Crystal & Symmetry & Functional & Result \\
\hline
Ag4Mn3O8 & R32 & r²SCAN+U & electrons per atom (filled shells, Ag 4d) 9.8; band centre from the valence band top (filled shells, Ag 4d) -2.56 eV; electrons per atom (filled shells, Mn 3d) 4.8; band centre from the valence band top (filled shells, Mn 3d) -4.40 eV; electrons per atom (filled shells, O 2p) 5.0; band centre from the valence band top (filled shells, O 2p) -3.65 eV \\
KRhPaS3 & Cmcm & r²SCAN & electrons per atom (filled shells, K 3p) 6.0; band centre from the Fermi level (filled shells, K 3p) -14.35 eV; electrons per atom (filled shells, Rh 4d) 8.1; band centre from the Fermi level (filled shells, Rh 4d) -2.48 eV; electrons per atom (filled shells, Pa 6d) 2.9; electrons per atom (filled shells, Pa 5f) 1.7 \\
Pd3VSe4 & P-43m & r²SCAN+rVV10 & electrons per atom (filled shells, Pd 4d) 9.0; band centre from the Fermi level (filled shells, Pd 4d) -3.12 eV; electrons per atom (filled shells, V 3d) 4.0; band centre from the Fermi level (filled shells, V 3d) -2.29 eV; electrons per atom (filled shells, Se 4p) 4.3; band centre from the Fermi level (filled shells, Se 4p) -3.97 eV \\
C10H18N2O3 & P2_1 & r²SCAN+rVV10 & electrons per atom (filled shells, N 2p) 3.4; band centre from the valence band top (filled shells, N 2p) -4.43 eV \\